Calculated properties

Formula & Space group & Method & Shifted height of the branch point above the conduction-band bottom [eV] \\
\hline
CdIn$_{3}$GeN$_{5}$ & P2$_{1}$ & derived from HSE06 and from an estimate of the branch point (r2SCAN) & 0.66 \\